First-principles data

Mn3Ni in Pm-3m | rMS-RPBEl (remark: doubtful) | cell volume V 41.41 Å³ | number of formula units Z 1
Ir1 Ru1 Sc2 in #225 | r2SCAN | cell volume (16 atoms) 262.1 Å³
C1 Lu2 N3 Nb2 in #166 | PBE | unit cell volume (hexagonal axes) 290.9 Å³ | number of formula units Z 3
Ag2 Ca2 In1 in #15 | r2SCAN | unit cell volume (20 atoms) 501.0 Å³
Bi3 Sb1 Se2 Te4 in #166 | r2SCAN+rVV10 | conventional cell volume (hexagonal axes) 1952 Å³ | number of atoms in the cell 60 | volume per atom 32.53 Å³
ordered Sn0.75Ge0.25Se2 in #5 | WC | cell volume V 722.6 Å³ | number of atoms in the cell 24 | volume per atom 30.11 Å³
Al1 Ga1 O8 V2 in #8 | WC | cell volume 266.3 Å³ | number of atoms in the cell 24 | volume per atom 11.09 Å³
Ga7 In1 Se6 Te2 in #156 | r2SCAN+D3(BJ) | unit-cell volume (16 atoms) 424.4 Å³
HoAu3Al7 in R-3c | r2SCAN+rVV10 | unit cell volume (hexagonal axes, 66 atoms) 1162 Å³ | volume per atom 17.60 Å³
O2 Sn1 in #154 | PBE | conventional cell volume 166.1 Å³ | number of atoms in the cell 9
Al3 In1 Se4 in #221 | r2SCAN | unit cell volume 172.9 Å³ | number of formula units Z 1
3C-SiC in F-43m | LDA | unit cell volume 82.08 Å³ | number of formula units Z 4
Ag1 Cs2 Cu3 K2 in #25 | r2SCAN+SOC | unit-cell volume (8 atoms) 296.6 Å³
Au4 Cl1 K2 Rb3 in #166 | r2SCAN | unit-cell volume (hexagonal axes) 967.8 Å³ | number of formula units Z 3
Ga1 In1 N5 Sc3 in #107 | PBEsol | unit-cell volume 223.4 Å³ | number of formula units Z 2
Ti2TaNb8 in C2/m | r2SCAN | cell volume (Z = 2) 392.5 Å³
Mg2NbIr5B2 in P4/mbm | r2SCAN | unit cell volume 272.0 Å³ | number of atoms in the cell 20 | volume per atom 13.60 Å³
La2YAlO6 in Amm2 | MACE-MPA-0 (machine-learned potential) | unit cell volume 290.2 Å³ | number of formula units Z 2
Bi4 S1 Se3 Te2 in #8 | rev-vdW-DF2 | unit-cell volume 607.2 Å³ | number of formula units Z 2
Bi1 Na1 Se2 in #123 | PBE | volume of the conventional unit cell 105.8 Å³ | number of atoms in the cell 4
La2 Pt1 Ru3 in #166 | BEEF-vdW | unit cell volume (hexagonal axes, 18 atoms) 353.3 Å³ | volume per atom 19.63 Å³
Al2 Ca1 O6 Sn1 in #146 | PBEsol | volume of the conventional unit cell (hexagonal axes) 309.0 Å³ | number of formula units Z 3 | volume per atom 10.30 Å³
Mg1 O3 Ti1 in #99 | vdW-DF-C09 | unit cell volume (5 atoms) 60.34 Å³ | volume per atom 12.07 Å³
delafossite CuGaO2 | PBEsol | unit cell volume (hexagonal axes) 130.6 Å³ | number of atoms in the cell 12